Computed values

With DFT-r2SCAN, we obtain for SrCaAgGe (strontium calcium silver germanide) (F-43m, no. 216) a Ca–Ag nearest-neighbor distance of 3.24 angstrom and a Sr–Ge nearest-neighbor distance of 3.24 angstrom.

With r²SCAN+rVV10, we obtain for Gd2BiI2 (gadolinium bismuth iodide) (P-3m1, no. 164) a density of states at the Fermi level with spin-orbit coupling of 0.42 per eV per atom.

With r²SCAN+rVV10, we obtain for Ag2CuPuCl8 (silver copper plutonium chloride) (P-1, no. 2) a Cu spin moment magnitude (with SOC) of 0.50 μB and a Pu spin moment magnitude (with SOC) of 3.75 μB.

Calculations on CsNpF4 (cesium neptunium fluoride) (Pnma, no. 62) with r²SCAN+U yield a Np spin moment magnitude (with SOC) of 3.31 μB.

Calculations on Cu3S2 (copper sulfide) (P-421m, no. 113) with r²SCAN + SOC yield an orbital moment of S for c-axis magnetisation of -0.003 μB and a S orbital moment for magnetization along the a axis of -0.001 μB.

With DFT-r2SCAN, we obtain for the Ta-Fe-Ir compound Ta2Fe3Ir (P63/mmc, no. 194) a volume dependence of the magnetic moment, ∂ln m/∂ln V of 1.37 and a hydrostatic bulk modulus of 209 GPa.

Calculations on amorphous TiO2–La2O3 (75.8 mol% TiO2, 24.2 mol% La2O3) with r²SCAN+rVV10 (remark: a learned potential made the glass) yield a volumetric mass density of 5.06 g/cc.

Calculations on SrSn2O3 (strontium tin oxide) (Pcca, no. 54) with r²SCAN + SOC yield a band gap E_g including spin-orbit coupling (r2SCAN) of 2.34 eV.

Calculations on NbIr3 (Pm-3m) with r²SCAN-L yield a density of states N(E) averaged over approximately E_F ± 0.4 eV of 0.432 states/eV per atom.

Calculations on Mn6GeSi (P4/mmm) with DFT-r2SCAN yield an E_f of -0.22 eV/atom.

Calculations on YbPdGa2 (Cmcm) with DFT-r2SCAN yield a B_0 of 90 GPa.

With DFT-r2SCAN, we obtain for Mg3NpN4 (magnesium neptunium nitride) (I4/mmm, no. 139) a C11 of 267 GPa, a C12 of 115 GPa, a C13 of 107 GPa, a C33 of 272 GPa, a C44 of 140 GPa and a C66 of 123 GPa.

Calculations on a (101)-oriented surface of CaFe2Si2 (calcium iron silicide) (I4/mmm, no. 139) (film thickness 7.2 Å) with HSE12s yield a calculated band-gap energy of 0.00 eV.

Calculations on the Ba-Rh-Ag compound Ba2RhAg (P21/m, no. 11) with DFT-r2SCAN yield a C46 of -0.5 GPa.

With DFT-r2SCAN, we obtain for V2GaN (R3m) a N quadrupolar coupling magnitude of 0.101 MHz and a highest ν_NQR(N) of 0.077 MHz.

Calculations on positive charge carriers (holes) in ordered Hg0.25Zn0.75Se (Pmn21, no. 31) with r²SCAN + SOC yield a peak relaxation-time-normalized power factor at 600 K with S at least 100 μV K⁻¹ in absolute value of 17 ×10¹⁰ W/(m K² s).

With DFT-r2SCAN, we obtain for RbNaMgSb (rubidium sodium magnesium antimonide) (P4/nmm, no. 129) a plasma energy (minimum over polarisation directions) of 0.03 eV, a ratio of the second-largest to the largest principal plasma energy of 1, a solar absorptance α_s (flat surface) of 67 %, a plasmonic FOM (−Re ε/Im ε) at 555 nm of 0.00 and a 555 nm reflectivity of 17 %.

Calculations on Cu3(SeO3)2I2 (C2/m, no. 12) with r²SCAN+rVV10 yield a mean atomic volume of 18.6 A^3/atom.

Calculations on SrSnS3 (strontium tin sulfide) (Pnma, no. 62) with HSE06 + SOC yield an undoped Seebeck coefficient at 900 K of -202 μV K⁻¹.

With DFT-r2SCAN, we obtain for the Ti-Ru-Ag-Al compound Ti2Ru3AgAl2 (P4/mmm, no. 123) a mean atomic volume of 14.5 A^3/atom.

Calculations on Ga2AlTe3 (C2/m) with DD-r²SCANH with spin-orbit coupling yield a calculated band-gap energy of 2.21 eV.

With DFT-r2SCAN, we obtain for BaAu2O4 (barium gold oxide) (I41/a, no. 88) a C11 of 126 GPa, a C12 of 71.6 GPa, a C13 of 87.7 GPa, a C33 of 240 GPa, a C44 of 38.1 GPa and a C66 of 32.0 GPa.

With DFT-r2SCAN, we obtain for GaZr3N2 (gallium zirconium nitride) (P63/mmc, no. 194) a Zr–N nearest-neighbor distance of 2.28 angstrom and a Ga–Zr nearest-neighbor distance of 2.91 angstrom.

With PBEsol+DMFT, we obtain for TiSnPtSe6 (P3m1) a maximum PM-phase persistent d-shell moment of 0.041 μB and a max. instantaneous d moment of 1.451 μB.

Calculations on amorphous Al2O3–La2O3–ZrO2 (48.6 mol% Al2O3, 34.9 mol% La2O3, 16.5 mol% ZrO2) with r²SCAN+rVV10 (remark: a learned potential made the glass) yield a mean Z*_Al of 2.72 e, a mean Z*_La of 4.01 e, a mean Z*_O of -2.19 e and a mean Z*_Zr of 4.62 e.

With r²SCAN+rVV10, we obtain for C24H16Cd2N14O6 (P-1) a CBM effective mass of 13.00 m_e.

With DFT-PBEsol, we obtain for the Ag-Cu-Zn compound AgCu3Zn4 (P4/mmm, no. 123) a mean atomic volume of 13.1 A^3/atom.

With r²SCAN+rVV10, we obtain for RbCeTiS4 (rubidium cerium titanium sulfide) (P21/m, no. 11) a μ_Ce of 0.97 μB.

With HSE06 + SOC, we obtain for LaAs2 (lanthanum arsenide) (P21/c, no. 14) an undoped Seebeck coefficient at 300 K of 14 μV K⁻¹, an undoped Seebeck coefficient at 600 K of -10 μV K⁻¹ and an undoped Seebeck coefficient at 900 K of -21 μV K⁻¹.

With DFT-r2SCAN, we obtain for TmMo2SbO9 (C2/c, no. 15) a principal EFG component V_zz at the Sb site of -39.8 ×10²¹ V/m², an EFG asymmetry parameter η at the Sb site of 0.07, a Sb quadrupolar coupling magnitude of 522 MHz and a highest ν_NQR(Sb) of 157 MHz.

Calculations on CsK2Yb(PO4)2 (P-3m1, no. 164) with r²SCAN and HSE06 yield a high-frequency relative permittivity of 2.64, an ionic contribution to the dielectric constant of 5.76, a refraction index of 1.63, a birefringence δ of 0.020, a reflectance R (hν < E_g) of 0.057 and an optical polarizability of 18.4 Å³ per formula unit.

With r²SCAN with HSE06 band edges, we obtain for antisite Sr on the Ga sublattice (Sr_{Ga}) in SrGa2O4 (strontium gallium oxide) (P21, no. 4) (2a site at x = 0.27, y = 0.34, z = 0.2, growth conditions giving the lowest defect formation energy) (remark: further charges may be stable) a formation energy E_f of the defect with charge 0 for a Fermi level at the top of the valence band of 3.11 eV and a formation energy E_f of the defect with charge -1 for a Fermi level at the top of the valence band of 5.18 eV.